First-principles data

At the r²SCAN+rVV10 shifted to the HSE06 gap level, the rubidium lithium neptunium chloride RbLiNpCl₅ (space group C2/c) shows a refractive index at 589 nm (at 23° from c) of 1.64, a refractive index at 589 nm (at 43° from a) of 1.65 and a refractive index at 589 nm (along b) of 1.67.

According to r²SCAN+U+rVV10 shifted to the HSE06 gap, the cadmium manganese iodide CdMn₂I₆ (space group C2/m) has a refractive index at 589 nm (along b) of 2.13, a refractive index at 589 nm (at 27° from a) of 2.17 and a refractive index at 589 nm (at 35° from c) of 2.19.

According to r²SCAN+rVV10 shifted to the HSE06 gap, the barium samarium indium sulfide Ba₂SmInS₅ (space group Cmc2₁) has a refractive index at 589 nm (along a) of 2.49, a refractive index at 589 nm (along b) of 2.43 and a refractive index at 589 nm (along c) of 2.46.

At the r²SCAN shifted to the HSE06 gap + SOC level, Ca5GeBi2 (space group Pnma) shows a refractive index at 589 nm (along a) of 4.24, a refractive index at 589 nm (along b) of 3.93 and a refractive index at 589 nm (along c) of 4.06.

According to r²SCAN shifted to the HSE06 gap, the copper magnesium oxide CuMg₃O₄ (space group Cmmm) has a refractive index at 589 nm (along a) of 1.86, a refractive index at 589 nm (along b) of 1.90 and a refractive index at 589 nm (along c) of 1.82.

According to r²SCAN+rVV10 shifted to the HSE06 gap, K2Cu2PaSe4 (space group C2/m) has a refractive index at 589 nm (nearly perpendicular to the ab plane) of 2.43, a refractive index at 589 nm (along b) of 2.67 and a refractive index at 589 nm (at 3° from a) of 2.74.

At the r²SCAN shifted to the HSE06 gap + SOC level, PbTeF₆ (space group P2₁/c) shows a refractive index at 589 nm (at 32° from c) of 1.72, a refractive index at 589 nm (along b) of 1.78 and a refractive index at 589 nm (at 43° from a) of 1.80.

According to r²SCAN+rVV10 shifted to the HSE06 gap, the strontium calcium bismuth iodide SrCaBiI (space group R3̄m) has a refractive index at 589 nm (across c) of 2.81 and a refractive index at 589 nm (along c) of 2.70.

According to r²SCAN shifted to the HSE06 gap, FeSeS (space group Pmn2₁) has a refractive index at 589 nm (along a) of 4.15, a refractive index at 589 nm (along b) of 4.81 and a refractive index at 589 nm (along c) of 4.45.

According to r²SCAN shifted to the HSE06 gap, the silver chromium hafnium sulfide AgCrHfS₄ (space group P2/m) has a refractive index at 589 nm (at 36° from c) of 3.22, a refractive index at 589 nm (at 36° from a) of 3.68 and a refractive index at 589 nm (along b) of 3.68.

According to r²SCAN+rVV10 shifted to the HSE06 gap, C₁₇H₁₁MnN₅S₂ (space group C2/c) has a refractive index at 589 nm (at 6° from a) of 1.65, a refractive index at 589 nm (nearly perpendicular to the ab plane) of 2.03 and a refractive index at 589 nm (along b) of 2.04.

At the r²SCAN shifted to the HSE06 gap level, GaP₃O₉ (space group Cc) shows a refractive index at 589 nm (along b) of 1.60, a refractive index at 589 nm (at 58° from a) of 1.61 and a refractive index at 589 nm (at 22° from c) of 1.62.

At the r²SCAN+U+rVV10 shifted to the HSE06 gap level, the rubidium silver manganese bromide Rb₃AgMn₂Br₈ (space group P3̄m1) shows a refractive index at 589 nm (across c) of 1.79 and a refractive index at 589 nm (along c) of 1.83.

According to r²SCAN shifted to the HSE06 gap, AgPbSbS₃ (space group P2₁/c) has a refractive index at 589 nm (at 42° from c) of 3.41, a refractive index at 589 nm (along b) of 3.59 and a refractive index at 589 nm (at 41° from a) of 3.65.

At the r²SCAN+rVV10 shifted to the HSE06 gap level, CsTlTiSe3 (space group C2/m) shows a refractive index at 589 nm (along b) of 2.52, a refractive index at 589 nm (at 20° from a) of 2.55 and a refractive index at 589 nm (at 55° from c) of 2.85.

According to r²SCAN shifted to the HSE06 gap, Cs₂TiO(P₂O₇) (space group Pnma) has a refractive index at 589 nm (along a) of 1.67, a refractive index at 589 nm (along b) of 1.59 and a refractive index at 589 nm (along c) of 1.62.

At the r²SCAN+rVV10 shifted to the HSE06 gap level, K3Ag3P2 (space group R-3m) shows a refractive index at 589 nm (across c) of 3.63 and a refractive index at 589 nm (along c) of 2.96.

According to r²SCAN shifted to the HSE06 gap, CuZnP₂O₇ (space group P1̄) has a refractive index at 589 nm (at 32° from c) of 1.65, a refractive index at 589 nm (at 51° from b) of 1.77 and a refractive index at 589 nm (at 39° from b) of 1.79.

According to r²SCAN shifted to the HSE06 gap, the barium strontium titanium oxide Ba₇SrTi₈O₂₄ (space group I4mm) has a refractive index at 589 nm (across c) of 2.33 and a refractive index at 589 nm (along c) of 2.26.

At the r²SCAN+rVV10 shifted to the HSE06 gap level, Tl2PbHgCl4 (space group C2/m) shows a refractive index at 589 nm (at 24° from c) of 2.28, a refractive index at 589 nm (at 44° from a) of 2.50 and a refractive index at 589 nm (along b) of 2.51.

Experimentally, CaCO3·6H2O (C2/c) has a refractive index of 1.538 (ikaite, at 589 nm, middle principal value, approximate). At the r²SCAN+rVV10 shifted to the HSE06 gap level, CaCO3·6H2O (space group C2/c) shows a refractive index at 589 nm (at 36° from a) of 1.48, a refractive index at 589 nm (along b) of 1.56 and a refractive index at 589 nm (at 15° from c) of 1.58.

According to r²SCAN+rVV10 shifted to the HSE06 gap, the lithium barium indium antimonide LiBaInSb₂ (space group I4̄m2) has a refractive index at 589 nm (across c) of 3.83 and a refractive index at 589 nm (along c) of 4.58.

According to r²SCAN shifted to the HSE06 gap, RhSbAs (space group P2₁/c) has a refractive index at 589 nm (along b) of 4.56, a refractive index at 589 nm (at 32° from a) of 5.04 and a refractive index at 589 nm (at 57° from c) of 5.46.

According to r²SCAN shifted to the HSE06 gap + SOC, the strontium tin selenide SrSn₅Se₆ (space group C2/m) has a refractive index at 589 nm (at 14° from c) of 4.45, a refractive index at 589 nm (along b) of 4.66 and a refractive index at 589 nm (at 33° from a) of 4.99.